Formula & Space group & System & Functional & Remark & Result \\
\hline
zinc silicate (Zn$_2$SiO$_4$) & Pbca & In atom occupying a Si lattice site (In$_\text{Si}$) & r2SCAN, against HSE06's band edges & - & acceptor energy level E$_A$ measured from the top of the valence band 1.78 eV; deepest defect transition level, from the nearer of the VBM and CBM 1.78 eV \\
gamma-magnesium orthogermanate & - & Cl interstitial (Cl$_\text{i}$) & r2SCAN, against HSE06's band edges & - & acceptor energy level E$_A$ measured from the top of the valence band 4.20 eV \\
ordered ZnTe$_{0.8}$Se$_{0.2}$ & P3m1 & Cu atom occupying a Zn lattice site (Cu$_\text{Zn}$) & r2SCAN+rVV10, against HSE06's band edges & - & acceptor energy level E$_A$ measured from the top of the valence band 0.63 eV; deepest defect transition level, from the nearer of the VBM and CBM 0.63 eV \\
ordered In$_{0.2}$Ga$_{0.7}$Al$_{0.1}$As & P1 & Zn atom occupying a Ga lattice site (Zn$_\text{Ga}$) & a hydrogen-like model (on r2SCAN+rVV10's band mass) & a hydrogen-like estimate & acceptor energy level E$_A$ measured from the top of the valence band 0.04 eV; deepest defect transition level, from the nearer of the VBM and CBM 0.04 eV \\
Y2Mo4O15 & P21/c & Sr on Y's site & r2SCAN, against HSE06's band edges & - & acceptor energy level E$_A$ measured from the top of the valence band 1.21 eV; deepest defect transition level, from the nearer of the VBM and CBM 1.21 eV \\
Sc2GeSe4 & Fd-3m & Mg on Sc's site & a hydrogen-like model (on r2SCAN+rVV10's band mass) & a hydrogen-like estimate & acceptor energy level E$_A$ measured from the top of the valence band 0.01 eV; deepest defect transition level, from the nearer of the VBM and CBM 0.01 eV \\
As4 Be1 Si2 Zn1 & I$\bar{4}$ & C atom occupying an As lattice site (C$_\text{As}$) & a hydrogen-like model (on r2SCAN's band mass) & a hydrogen-like estimate & acceptor energy level E$_A$ measured from the top of the valence band 0.05 eV; deepest defect transition level, from the nearer of the VBM and CBM 0.05 eV \\
C6 O11 S1 & Pc & N atom occupying an O lattice site (N$_\text{O}$) & r2SCAN+rVV10, against HSE06's band edges & - & acceptor energy level E$_A$ measured from the top of the valence band 4.07 eV; deepest defect transition level, from the nearer of the VBM and CBM 2.06 eV; acceptor-related photoluminescence band maximum ħω_max 1.60 eV; classical carrier capture barrier ΔE$_b$ 1.38 eV \\